DFT results

Pd4CuSb2 [No. 123] by r2SCAN → DOS at the Fermi level (SOC included) 0.46 per eV per atom
Pd6Sn2Se [P-62m] by r2SCAN → DOS at the Fermi level (SOC included) 0.28 per eV per atom
Y2Fe3Sn5 [No. 12] by r2SCAN → DOS at the Fermi level (SOC included) 0.43 per eV per atom
Au2BiP2 [No. 63] by r2SCAN → DOS at the Fermi level (SOC included) 0.36 per eV per atom